Computed values

* MnUO4 [Imma]: HSE06 magnitude of the largest Mn magnetic moment within atomic spheres 4.15 Bohr magnetons, magnitude of the largest U magnetic moment within atomic spheres 0.14 Bohr magnetons [observed: ordered moment 4.9 μB (for Mn, neutron diffraction)]